Computed values

Formula & Space group & Case & Theory & Remark & CBM effective mass [m_e] \\
\hline
Pb$_{3}$S$_{2}$Se & P4/mmm & - & DFT-r2SCAN & - & 0.18 \\
InCu$_{3}$S$_{2}$ & C2/m & - & DFT (LDA) & doubtful: the gap is so narrow that the bands may be inverted & 0.36 \\
Y$_{2}$Co$_{2}$O$_{7}$ & R-3 & - & r2SCAN+U & - & 0.95 \\
IrAs3O9 & P-1 & - & DFT-r2SCAN & - & 0.69 \\
SrHfF$_{6}$ & R-3 & - & GAM & - & 0.66 \\
PbCuPuS3 & P21/m & - & DFT-r2SCAN & - & 3.00 \\
TlCaSeI & R3m & - & r2SCAN+rVV10 & - & 1.40 \\
Rb4ZnSb2 & R-3m & - & r2SCAN+rVV10 & - & 0.26 \\
C$_{2}$F$_{6}$Se & P2$_{1}$/m & at a pressure of 3 GPa & r2SCAN+D3(BJ) & - & 1.64 \\
Ca$_{3}$Ti$_{2}$O$_{7}$ & Imm2 & - & DFT-r2SCAN & - & 0.97 \\
BaLa$_{2}$Se$_{4}$ & I-42d & - & r2SCAN+rVV10 & - & 0.76 \\
C$_{8}$H$_{12}$BrN$_{3}$O$_{3}$S & P2$_{1}$ & - & r2SCAN+rVV10 & - & 4.80 \\
NH$_{4}$CsI$_{2}$ & I4$_{1}$/amd & - & r2SCAN+rVV10 & - & 0.36 \\
Al5P2As3 & I-4m2 & - & DFT-r2SCAN & doubtful & 0.33 \\
Li3Sc2TiS6 & C2/m & - & DFT-r2SCAN & - & 0.85 \\
Li$_{3}$InBr$_{6}$ & C2/c & - & r2SCAN+rVV10 & - & 0.90 \\